DFT results

| Crystal | Symmetry | System | Functional | Result |
|---|---|---|---|---|
| tetragonal GaVO$_{4}$ | I$\bar{4}$, No. 82 | at 2 GPa | GAM | minimum optical phonon frequency ω$_{min}$ at the Γ point (imaginary modes negative) 119.1 cm⁻¹ |
| rhombohedral SrIrGe$_{2}$ | R$\bar{3}$m, No. 166 | - | MACE-MPA-0 (machine-learned potential) | minimum optical phonon frequency ω$_{min}$ at the Γ point (imaginary modes negative) 71.85 cm⁻¹ |
| Cs2TaOF5 | I4mm | - | r2SCAN | minimum optical phonon frequency ω$_{min}$ at the Γ point (imaginary modes negative) 24.62 cm⁻¹; average high-frequency dielectric constant 2.148; zero-frequency electronic refractive index (directional average) 1.466; n$_{e}$ − n$_{o}$ 0.036 |
| In3Ga5Se5S3 | P3m1 | +1.5% biaxial strain in the (0001) plane | rVV10 | minimum optical phonon frequency ω$_{min}$ at the Γ point (imaginary modes negative) 13.67 cm⁻¹ |
| Si3Ge2Sn | I-4m2 | - | PET-OMat-S (machine-learned potential) | minimum optical phonon frequency ω$_{min}$ at the Γ point (imaginary modes negative) 64.64 cm⁻¹ |
| orthorhombic IrAl$_{5}$ | Pmmm, No. 47 | - | PBEsol | minimum optical phonon frequency ω$_{min}$ at the Γ point (imaginary modes negative) 110.5 cm⁻¹ |
| rhombohedral Zn$_{2}$ScAl$_{3}$O$_{8}$ | R$\bar{3}$m, No. 166 | on the lattice of Zn2ScGa3O8 | PBEsol | minimum optical phonon frequency ω$_{min}$ at the Γ point (imaginary modes negative) 152.4 cm⁻¹ |
| cubic Ca$_{2}$AuAs | Fm$\bar{3}$m, No. 225 | - | WC | minimum optical phonon frequency ω$_{min}$ at the Γ point (imaginary modes negative) 67.87 cm⁻¹ |